Simulation summary

With r2SCAN+rVV10 shifted to the HSE06 gap, we obtain for C6H4CdN6O8Pb2 [C2/c] an onset of direct absorption at 1 per μm of 5.25 eV, a calculated onset above band gap of 0.15 eV, an onset of direct absorption at 10 per μm of 5.58 eV, a direct absorption at 589 nm of 0.00 per μm and an efficiency of an ideal solar cell 0.5 μm thick by direct absorption of 0.0 %.
With r2SCAN+rVV10 shifted to the HSE06 gap, we obtain for Ba2HI2F [P-4m2] an onset of direct absorption at 1 per μm of 4.70 eV, a calculated onset above band gap of 0.16 eV, an onset of direct absorption at 10 per μm of 5.12 eV, a direct absorption at 589 nm of 0.00 per μm and an efficiency of an ideal solar cell 0.5 μm thick by direct absorption of 0.0 %.
With r2SCAN+U shifted to the HSE06 gap, we obtain for CrIn2MnO6 [P1] an onset of direct absorption at 1 per μm of 2.85 eV, a calculated onset above band gap of 0.28 eV, an onset of direct absorption at 10 per μm of 3.25 eV, a direct absorption at 589 nm of 0.00 per μm and an efficiency of an ideal solar cell 0.5 μm thick by direct absorption of 5.9 %.
With r2SCAN shifted to the HSE06 gap, we obtain for Al3B4O12Pu [C2] an onset of direct absorption at 1 per μm of 3.75 eV, a calculated onset above band gap of 0.07 eV, an onset of direct absorption at 10 per μm of 6.78 eV, a direct absorption at 589 nm of 0.00 per μm and an efficiency of an ideal solar cell 0.5 μm thick by direct absorption of 0.3 %.
With r2SCAN shifted to the HSE06 gap, we obtain for Cl4Gd2S [C2/c] an onset of direct absorption at 1 per μm of 4.70 eV, a calculated onset above band gap of 0.03 eV, an onset of direct absorption at 10 per μm of 4.79 eV, a direct absorption at 589 nm of 0.00 per μm and an efficiency of an ideal solar cell 0.5 μm thick by direct absorption of 0.0 %.
With r2SCAN+U shifted to the HSE06 gap, we obtain for Li4Y3VO8 [C2] an onset of direct absorption at 1 per μm of 4.59 eV, a calculated onset above band gap of 1.32 eV, an onset of direct absorption at 10 per μm of 5.63 eV, a direct absorption at 589 nm of 0.00 per μm and an efficiency of an ideal solar cell 0.5 μm thick by direct absorption of 0.3 %.
Calculations on BiCaNO5 [Imm2] with r2SCAN+rVV10 shifted to the HSE06 gap yield an onset of direct absorption at 1 per μm of 3.81 eV, a calculated onset above band gap of 0.12 eV, an onset of direct absorption at 10 per μm of 4.05 eV, a direct absorption at 589 nm of 0.00 per μm and an efficiency of an ideal solar cell 0.5 μm thick by direct absorption of 0.2 %.
With r2SCAN shifted to the HSE06 gap, we obtain for FNa3S [Pnma] an onset of direct absorption at 1 per μm of 3.81 eV, a calculated onset above band gap of 0.16 eV, an onset of direct absorption at 10 per μm of 4.46 eV, a direct absorption at 589 nm of 0.00 per μm and an efficiency of an ideal solar cell 0.5 μm thick by direct absorption of 0.3 %.
With r2SCAN shifted to the HSE06 gap, we obtain for F7FrLa2 [Cmmm] an onset of direct absorption at 1 per μm of 8.36 eV, a calculated onset above band gap of 0.23 eV, an onset of direct absorption at 10 per μm of 8.77 eV, a direct absorption at 589 nm of 0.00 per μm and an efficiency of an ideal solar cell 0.5 μm thick by direct absorption of 0.0 %.
With r2SCAN+U shifted to the HSE06 gap, we obtain for MnO6TeZn [P-31c] an onset of direct absorption at 1 per μm of 4.02 eV, a calculated onset above band gap of 0.21 eV, an onset of direct absorption at 10 per μm of 4.21 eV, a direct absorption at 589 nm of 0.00 per μm and an efficiency of an ideal solar cell 0.5 μm thick by direct absorption of 0.0 %.
Calculations on GeO9PPr3 [P2_1/c] with r2SCAN shifted to the HSE06 gap (remark: 4f levels left out) yield an onset of direct absorption at 1 per μm of 6.70 eV, a calculated onset above band gap of 0.19 eV, an onset of direct absorption at 10 per μm of 6.97 eV, a direct absorption at 589 nm of 0.00 per μm and an efficiency of an ideal solar cell 0.5 μm thick by direct absorption of 0.0 %.
With r2SCAN+rVV10 shifted to the HSE06 gap, we obtain for CdCl6K4 [R-3c] an onset of direct absorption at 1 per μm of 5.85 eV, a calculated onset above band gap of 0.32 eV, an onset of direct absorption at 10 per μm of 6.24 eV, a direct absorption at 589 nm of 0.00 per μm and an efficiency of an ideal solar cell 0.5 μm thick by direct absorption of 0.0 %.